DFT results

[r2SCAN+rVV10] cubic Ge(110) with a β-ZrMo2O8(001) overlayer: work of separation (WoS) = 0.857 J m⁻², minimum interfacial distance = 1.81 Å, interface dipole Δ = 0.611 eV
[r2SCAN+rVV10] Pm-3m ScAl3(110) on I-42d CuAlSe2(101) (remark: this method failed a lab check: work of separation): work of separation (WoS) = 1.60 J m⁻²
[r2SCAN+rVV10] cubic TaN(100) with a cubic V3Ge(100) overlayer: work of separation (WoS) = 3.22 J m⁻², minimum interfacial distance = 1.94 Å, contact potential difference V_CPD = 0.678 eV
[r2SCAN+rVV10] Mo(110) on Hf-ended SrHfO3(101) (orthorhombic perovskite structure) (remark: this method failed a lab check: a work of adhesion's change between two substrates): interfacial cleavage energy = 1.80 J m⁻², work of adhesion (capped at twice the metal surface energy) = 1.80 J m⁻², contact angle (CA) = 118 degrees
[r2SCAN+rVV10] ferroelectric orthorhombic ZrO2(210) with a rhombohedral B6P(01-12) overlayer: work of separation (WoS) = 2.28 J m⁻², minimum interfacial distance = 1.44 Å, interface dipole Δ = 1.59 eV
[r2SCAN+rVV10] P6/mmm BaAg5(10-10) on Fm-3m TaN(100): work of separation (WoS) = 1.32 J m⁻², minimum interfacial distance = 2.41 Å, contact potential difference V_CPD = 1.05 eV
[r2SCAN+rVV10] zircon-type HfSiO4(110) with a cubic Si(110) overlayer, lattice match 2: work of separation (WoS) = 0.949 J m⁻², minimum interfacial distance = 1.77 Å, interface dipole Δ = 1.29 eV
[r2SCAN+rVV10] fcc Pb(111) with a tetragonal Zr2Ni(110) overlayer: work of separation (WoS) = 2.39 J m⁻², minimum interfacial distance = 2.93 Å, contact potential difference V_CPD = -0.17 eV
[r2SCAN+rVV10] CaFe2O4-type SrIn2O4(001) with a cubic BP(100) overlayer: work of separation (WoS) = 2.09 J m⁻², minimum interfacial distance = 1.40 Å, interface dipole Δ = 1.73 eV
[r2SCAN+rVV10] hexagonal AlN(11-20) with an antiperovskite K3OI(110) overlayer: work of separation (WoS) = 0.295 J m⁻², minimum interfacial distance = 2.87 Å, interface dipole Δ = -1.06 eV
[r2SCAN+rVV10] cubic InP(110) with an orthorhombic YAlO3(100) overlayer: work of separation (WoS) = 0.617 J m⁻², minimum interfacial distance = 2.21 Å, interface dipole Δ = -0.648 eV
[r2SCAN+rVV10] tetragonal ZnSnAs2(110) with a tetragonal ZrAl3(001) overlayer (remark: this method failed a lab check: work of separation): work of separation (WoS) = 1.67 J m⁻²